Computed values

At the r2SCAN level, La3Ni2Cu2Ge2Si2 (Immm) shows a silicon 3p occupation number per atom of 3.2 and a centroid of the occupied Si 3p PDOS (EF = 0) of -2.83 eV.
At the r2SCAN+rVV10 level, RbLaSiSe4 (P21) shows a selenium 4p occupation number per atom of 4.7 and a centre of gravity of the occupied Se 4p states with respect to the top of the valence band of -1.78 eV.